BaCu2O2 (space group I4_1/amd, no. 141), dysprosium incorporated on the copper sublattice; r2SCAN with HSE06 band edges (remark: further charges may be stable); ZPL for capture of a valence-band hole (initial charge state +1): 1.69 eV; dFC (hole capture, initial charge state +1): 0.39 eV; mean phonon energy of the q → q + 1 hole-capture transition with q = +1: 43 meV; lower-bound Huang-Rhys factor for capture of a hole by the defect with charge +1: 8.9; ΔEb (classical, nonradiative hole capture, q = +1): 1.10 eV; emission peak energy for radiative hole capture in charge state +1: 1.30 eV
(001) Pb4SSe3 surface (space group P2_1/m, no. 11), film thickness 12.1 Å; r2SCAN+rVV10; CBM depth below vacuum: 3.28 eV
Mg2TeS (space group P-4m2, no. 115); DFT-PBEsol; orientation-averaged phonon thermal conductivity at 300 K: 9.862 W/m·K; lattice thermal conductivity perpendicular to the c axis at 300 K: 11.17 W/m·K; phonon thermal conductivity along the c-axis at 300 K: 7.251 W/m·K; lattice thermal conductivity (κxx + κyy + κzz)/3 at 300 K with one isotope per element: 10.34 W/m·K
ScNbB4 (space group Immm, no. 71), isolated Y solute atom; DFT-r2SCAN (remark: it replaces Sc; with a chemical potential of -3.29 eV for the replaced atom); enthalpy of solution from the pure element: -1.67 eV
LaIr2Sb2 (space group P4/nmm, no. 129), 121Sb Mössbauer parameters; DFT-r2SCAN; mean isomer shift δ with respect to InSb: 2.33 mm/s
TlBiVI6 (space group P312, no. 149); r2SCAN+U+rVV10; hull distance: 45 meV per atom; density: 5.46 g cm⁻³; energy of formation including the spin-orbit interaction: -0.546 eV per atom
Nb2W4Mo3 (space group P-3m1, no. 164); DFT-r2SCAN; smallest tungsten–tungsten separation d_min: 2.72 angstrom; minimum tungsten–molybdenum bond distance d_min: 2.74 angstrom; minimum niobium–tungsten bond distance d_min: 2.76 angstrom
K4SnS4 (space group P4_2/nmc, no. 137); r2SCAN+rVV10; average Bader volume of K: 22.7 Å3; average Bader volume of Sn: 17.1 Å3; average Bader volume of S: 41.0 Å3
amorphous Zr50Y31Al19 oxide; DFT-r2SCAN (remark: a learned potential made the glass); static dielectric constant: 18.7
ScGa2AlO6 (space group C2/c), at 300 K; DFT-r2SCAN; lattice heat conductivity: 13 W/m·K; isotopically pure lattice thermal conductivity: 13 W/m·K; lattice thermal conductivity at a grain size of 100 nm: 6.6 W/m·K; thermal diffusivity of the lattice: 4.6 mm²/s; volumetric heat capacity at constant volume: 2.77 MJ/(m³ K); heat-capacity-weighted anharmonic phonon linewidth as a percentage of frequency: 1.2
Ba5ScTi4O15 (space group Cm, no. 8), neutral barium vacancy, Wyckoff 2a, (x, y, z) = (0, 0, 0), Ba-rich chemical potentials; DFT-r2SCAN; unrelaxed formation energy E_f: 10.38 eV; net magnetic moment change Δμ: 0.7 μ_B
Sm3CoSn (space group Pm-3m, no. 221), cell parameters taken from La3CoSn; DFT-PBEsol (remark: doubtful); mean distance to the closest neighbouring atom: 2.820 angstrom; average nearest-neighbor distance at the 2-coordinate Sm site: 2.605 angstrom
Pm-3m Ca3SnO(100) on Pna21 ZnSiN2(100); r2SCAN+rVV10 with HSE06 band edges; Ev(Ca3SnO) - Ev(ZnSiN2): 3.70 eV; Ec(Ca3SnO) - Ec(ZnSiN2): -0.940 eV
Nd3UO6Cl3 (space group P6_3/m, no. 176); DFT-r2SCAN (remark: 4f levels left out); hull distance: 0.0 meV per atom; density: 6.81 g cm⁻³
CaLaZnSi3 (space group Fmmm, no. 69); DFT-r2SCAN; average Bader volume of Ca: 14.5 Å3; average Bader volume of La: 22.9 Å3; average Bader volume of Zn: 20.0 Å3; average Bader volume of Si: 23.5 Å3
(211) Ge2TeS3 surface (space group I-4, no. 82); DFT-r2SCAN (remark: perhaps lowered by a distortion); γ_surf: 0.39 J m-2
Li2NpSnSe4 (space group P2/m, no. 10); r2SCAN shifted to the HSE06 gap; long-wavelength index of refraction: 3.23; high-frequency dielectric constant: 10.4; n at 589 nm: 2.97; birefringence Δn at long wavelengths: 0.690; double refraction for 589 nm light: 0.123; absorption threshold for vertical transitions at α = 1 μm⁻¹: 0.65 eV
rutile MgF2, copper interstitial, in the growth limit that most favours this defect; r2SCAN with HSE06 band edges (remark: further charges may be stable); formation energy in the +3 charge state with the Fermi level at the valence band maximum: -4.91 eV; formation energy in the +2 charge state with the Fermi level at the valence band maximum: -4.72 eV; formation energy in the +1 charge state with the Fermi level at the valence band maximum: -1.42 eV; formation energy in the 0 charge state with the Fermi level at the valence band maximum: 6.29 eV; formation energy in the -1 charge state with the Fermi level at the valence band maximum: 14.05 eV
Pd10Au11Sn3 (space group P4mm, no. 99); DFT-r2SCAN; Sn 5p orbital occupancy per atom: 2.4; occupied Sn 5p band centre relative to EF: -4.29 eV
BaRh6Sb4 (space group P-6m2); DFT-r2SCAN; mean net atomic charge of Ba from Bader analysis: 1.20 e; mean net atomic charge of Rh from Bader analysis: -0.42 e; mean net atomic charge of Sb from Bader analysis: 0.33 e
FrPbCl3 (space group P4/mbm, no. 127); r2SCAN+rVV10; mean net atomic charge of Fr from Bader analysis: 0.90 e; mean net atomic charge of Pb from Bader analysis: 1.32 e; mean net atomic charge of Cl from Bader analysis: -0.74 e
BaMn2(PO4)2 (space group R-3); r2SCAN+U; Néel temperature TN: 120 K; T_MFA: 310 K; Curie–Weiss θ: -316 K; magnon bandwidth: 32 meV; maximum spin-wave velocity: 11 km/s
CaLa2CBi (space group P4/mmm); r2SCAN+rVV10; worst-axis ρ0λ: 25.9 ×10⁻¹⁶ Ω m²
K2SnSb (space group Pbcm, no. 57), wavelength: 633, thickness: 10; r2SCAN, for the best-conducting or the mean polarisation; Epl of the lowest plasmon mode (best-conducting or average polarization): 1.39 eV